{"compound": "Ba2Sr3Nb4O15", "space_group": "P3m1, trigonal", "method": "HSE06", "remark": "doubtful: the cell and its end members may not have kept one structure", "excess enthalpy over a mechanical mixture of P-3m1 Ba5Nb4O15 and P-3m1 Sr5Nb4O15 [meV/atom]": 3.853}